Simulation summary

formula  symmetry  theory  remark  result
Zn2SnCdTe4  I-4  PET-OMat-S (machine-learned potential)  -  cell volume V 562.1 Å³; number of atoms in the cell 16; volume per atom 35.13 Å³
rhombohedral NiPrO3  -  DFT (PBEsol)  -  cell volume V (hexagonal axes) 319.0 Å³; number of formula units Z 6; volume per atom 10.63 Å³
Lu2W3O12 (lutetium tungstate)  R32  r2SCAN meta-GGA  -  cell volume V (hexagonal axes, Z = 3) 1061 Å³
InLiSeS  P-3m1  r2SCAN+rVV10  -  cell volume V (Z = 2) 192.0 Å³
AlV3Ti2  Amm2  r2SCAN meta-GGA  -  cell volume V (12 atoms) 178.5 Å³
AlHg2  P63mc  r2SCAN+rVV10  -  cell volume V 133.7 Å³; number of atoms in the cell 6
PtCo3Fe  P21/m  EAM (force field)  -  cell volume V 117.2 Å³; number of formula units Z 2
AgAl3Cu12  C2/m  EAM (force field)  doubtful: it relaxed to a cell whose proportions differ from the given one's by over 8%  cell volume V 426.7 Å³; number of atoms in the cell 32; volume per atom 13.34 Å³
Ga2MgSe3Te  P1  SevenNet-0+D3(BJ) (machine-learned potential)  -  cell volume V 182.0 Å³; number of formula units Z 1; volume per atom 26.00 Å³
beta-NaFeO2-type zinc germanium nitride  -  r2SCAN meta-GGA  -  cell volume V 181.6 Å³; number of formula units Z 4
Zr4Pt4CN  C2/m  DFT (PBEsol)  -  cell volume V (Z = 2) 347.5 Å³
Ag2InGe  P4/mmm  SevenNet-0 (machine-learned potential)  -  cell volume V 79.57 Å³; number of atoms in the cell 4
RhPdZnAl  P4mm  N12  doubtful: it relaxed to a cell whose proportions differ from the given one's by over 8%  cell volume V 54.48 Å³; number of atoms in the cell 4
marcasite iron ditelluride  -  DFT-LDA  -  cell volume V (6 atoms) 122.9 Å³
Pb3Mg2S4Se  Imm2  PET-OMat-S (machine-learned potential)  -  cell volume V (Z = 2) 484.6 Å³; volume per atom 24.23 Å³
Cd5S3Se2  R3m  Stillinger-Weber (force field)  -  cell volume V (hexagonal axes) 778.4 Å³; number of formula units Z 3
Ga3Zn3Hf  R-3m  r2SCAN meta-GGA  -  cell volume V (hexagonal axes) 371.7 Å³; number of atoms in the cell 21; volume per atom 17.70 Å³
VCrRu2  P4/mmm  DFT-LDA  -  cell volume V (4 atoms) 51.01 Å³; volume per atom 12.75 Å³
Ba6ZrSe5S3  Fmm2  DFT (PBEsol)  -  cell volume V (60 atoms) 2050 Å³
Hf7Sr16PoO32  P2/m  r2SCAN meta-GGA  -  cell volume V (Z = 1) 865.8 Å³
Fe3AlCo4  Im-3m  EAM (force field)  -  cell volume V (16 atoms) 187.1 Å³
Cd2LaKS4  R-3m  r2SCAN+rVV10  -  cell volume V (hexagonal axes, 24 atoms) 646.3 Å³
AgNCO  R3m  HSE06 hybrid DFT  -  cell volume V (hexagonal axes, 12 atoms) 192.8 Å³; volume per atom 16.07 Å³
Ta11W3Pd2Se2  P4mm  r2SCAN+rVV10  -  cell volume V 313.6 Å³; number of formula units Z 1